Computed values

r2SCAN-L predicts that a (101) slab of tetragonal Ir₅CrV₄ (P4/mmm) (film thickness 10.7 Å) has a work function φ of 4.40 eV. r²SCAN gives a (111) slab of cubic InPr₃O (Pm3̄m) (O-terminated, with Pr₃In beneath) a work function φ of 3.76 eV.